DFT results

Within r²SCAN+rVV10, monoclinic La10Sb3Se7 in #12 is found to have an antimony 5p band centre (filled states only, Fermi level at zero) of -2.58 eV, an occupation n_4p per Se atom of 4.5 and a selenium 4p band centre (filled states only, Fermi level at zero) of -4.34 eV.
triclinic C12H10Dy2O16(1-10) surface in #2 (top layer HO, then H and H) was studied in r²SCAN+rVV10, where its surface relaxation Δz of the outer H atoms (relative to the slab center, outward positive) equals -0.37 Å and its surface relaxation Δz of the outer O atoms (relative to the slab center, outward positive) equals -0.30 Å.
P-3m1 Ni2In3(0001) on Pnma Sb2S3(100) was studied in r²SCAN+rVV10, where its shortest nearest-neighbor distance across the interface equals 2.26 Å and its interfacial dipole energy equals -0.25 eV.
Within r²SCAN with spin–orbit coupling, holes in Ca4Bi2O in I4/mmm (remark: The undoped crystal's own electrons and holes change the coefficient by 10 μV/K or more up to 10¹⁸ per cm³ at 900 K, and the second set's often at heavier doping and lower temperature too. Those values hang on the gap, and on giving electrons and holes the same relaxation time. r2SCAN usually makes a gap too narrow. HSE06 gives these bands a gap of 0.87 eV) is found to have a maximum S²σ/τ at 300 K of 4.1 ×10¹⁰ W/(m K² s), a maximum S²σ/τ at 600 K of 11 ×10¹⁰ W/(m K² s) and a maximum S²σ/τ at 900 K of 19 ×10¹⁰ W/(m K² s).